crystal	space group	method	remark	result
Ni3Cu	R-3m	r2SCAN	-	volume of the unit cell (hexagonal axes) 128.7 Å³; number of atoms in the cell 12; volume per atom 10.72 Å³
spinel MgSc2Se4	Fd-3m	r2SCAN	-	unit cell volume 1393 Å³; number of atoms in the cell 56
Sc3Ru2Au	P4/mmm	SevenNet-0 (machine-learned potential)	-	volume of the unit cell 106.0 Å³; number of atoms in the cell 6; volume per atom 17.67 Å³
Sc3Pb2	R-3m	HISS	-	unit cell volume (hexagonal axes, Z = 6) 817.1 Å³; volume per atom 27.24 Å³
BaPt5	P6/mmm	MACE-MPA-0 (machine-learned potential)	-	unit cell volume (Z = 1) 119.7 Å³
W5S8	C2/m	PET-MAD-S 1.6 (machine-learned potential)	-	unit cell volume 446.4 Å³; number of formula units Z 2
SrPbF6	P312	PET-MAD-S 1.6 (machine-learned potential)	-	unit-cell volume (8 atoms) 147.9 Å³
alpha-tellurium(IV) oxide	-	HSE06	-	unit cell volume (12 atoms) 184.3 Å³
Ta3Nb3C2N	P3	r2SCAN	-	unit cell volume 123.7 Å³; number of atoms in the cell 9
metallic silver	Im-3m	PET-OMat-S (machine-learned potential)	-	conventional cell volume 35.81 Å³; number of atoms in the cell 2; volume per atom 17.91 Å³
WMo4	R-3m	PBEsol	-	volume of the unit cell (hexagonal axes) 231.1 Å³; number of formula units Z 3; volume per atom 15.40 Å³
B2NAs	Pmn2_1	MACE-MPA-0 (machine-learned potential)	doubtful: it relaxed to a cell whose proportions differ from the given one's by over 8%	unit cell volume (Z = 2) 78.67 Å³